First-principles data

formula	symmetry	functional	result
zinc-blende InP	F-43m	a thermal average over PBEsol's bands (fitted to HSE06's, with spin-orbit coupling)	hole conductivity effective mass (HSE06 bands) 0.552 m₀
K2EuF6	Immm	DFT (r2SCAN)	average electron effective mass 20.00 m₀
CaI₂	P3̄m1	r²SCAN+rVV10	net magnetic moment μ 0.00 Bohr magnetons per atom
NaLi₃O₂	P4̄m2	DFT (PBEsol)	formation energy from the elements -1.63 eV/atom
V4GaAl3	C2/m	DFT (r2SCAN)	electric field gradient V_zz at Ga -6.85 ×10²¹ V/m²; (V_xx − V_yy)/V_zz at the Ga site 0.24; Ga NQCC (absolute value) 28.3 MHz; maximum gallium nuclear quadrupole resonance (NQR) frequency 14.3 MHz
Ca₅Al₂Sb₆	Pbam	DFT (r2SCAN)	temperature derivative of the conduction band minimum energy at 300 K without thermal expansion -0.16 meV/K; zero-point renormalization of the conduction band minimum at fixed lattice parameters -31 meV; conduction band edge shift at 300 K (fixed lattice) -62 meV
GaSn₂	C2/m	DFT (r2SCAN)	ρλ along the worst axis 8.05 ×10⁻¹⁶ Ω m²
AgPdF₆	Cc	DFT (r2SCAN)	onset of opposite-spin states below the top of the valence band 0.14 eV; absolute difference between majority- and minority-spin CBM energies 1.24 eV